Task: estimate the hybrid DFT (HSE06) result for Si7C5 (Pmc21).
Answer: total magnetic moment 0.00 μB/formula unit

Task: estimate the DFT (r2SCAN) result for Fe3Ge (Pm-3m).
Answer: total magnetic moment 7.83 μB/formula unit

Task: estimate the WC result for CrMnFeNi5 (Immm) (remark: doubtful; another spin order may be lower).
Answer: total magnetic moment 5.54 μB/formula unit

Task: estimate the DFT (r2SCAN) result for CsBa(O2)2 (I41/amd).
Answer: total magnetic moment 1.00 μB/formula unit

Task: estimate the DFT (PBEsol) result for Th3Te (Pbcm).
Answer: total magnetic moment 0.00 μB/formula unit

Q: What does DFT (r2SCAN) give for ZrCoBi (F-43m)?
A: The total magnetic moment is 0.00 μB/formula unit.

Q: What does r2SCAN+rVV10 give for wurtzite-derived Zn2SbN3?
A: The total magnetic moment is 0.00 μB/formula unit.

Task: estimate the r2SCAN+rVV10 result for Sn(NH3)2Br2 (Fmm2).
Answer: total magnetic moment 0.00 μB/formula unit

Q: What does DFT (r2SCAN) give for L10 CrPt (P4/mmm)?
A: The total magnetic moment is 0.00 μB/formula unit.

Q: What does BEEF-vdW give for TiPd2Zn3 (P4mm) (remark: other calculations of this phase find no net moment)?
A: The total magnetic moment is 0.58 μB/formula unit.

Task: estimate the DFT (r2SCAN) result for Zr4FeZn3 (P4/mmm).
Answer: total magnetic moment 0.00 μB/formula unit

Task: estimate the r2SCAN+rVV10 result for MnS2 (Pa-3) (remark: other calculations of this phase find no net moment).
Answer: total magnetic moment 1.00 μB/formula unit

Q: What does r2SCAN+U give for BaSrTiF6 (P4/nmm)?
A: The total magnetic moment is 0.00 μB/formula unit.

Q: What does r2SCANh give for Be16Si16BiAs31 (C2)?
A: The total magnetic moment is 0.00 μB/formula unit.

Q: What does DFT (r2SCAN) give for Lu3Al (Pm-3m)?
A: The total magnetic moment is 0.00 μB/formula unit.

Task: estimate the DFT (r2SCAN) result for MnNb4S8 (P63/mmc).
Answer: total magnetic moment 3.73 μB/formula unit

Q: What does DFT (r2SCAN) give for Ti11Rh4Zn9 (Cmmm)?
A: The total magnetic moment is 2.76 μB/formula unit.

Task: estimate the DFT (r2SCAN) result for CsFe2O4 (P6322).
Answer: total magnetic moment 0.00 μB/formula unit

Q: What does DFT (r2SCAN) give for BaBO2Cl (P21)?
A: The total magnetic moment is 0.00 μB/formula unit.

Q: What does DFT (r2SCAN) give for Th2Sn (P63/mmc)?
A: The total magnetic moment is 0.00 μB/formula unit.

Q: What does hybrid DFT (HSE06) give for Ni2InF8 (C2/m) (remark: not the ground state)?
A: The total magnetic moment is 3.00 μB/formula unit.

Q: What does DFT (r2SCAN) give for Cs2SiI6 (Fm-3m)?
A: The total magnetic moment is 0.00 μB/formula unit.

Task: estimate the r2SCANh result for In3VO6 (R-3).
Answer: total magnetic moment 2.0 μB/formula unit

Task: estimate the r2SCAN+rVV10 result for SnIrO4 (P2/m) (remark: the magnetic order is undecided).
Answer: total magnetic moment 0.00 μB/formula unit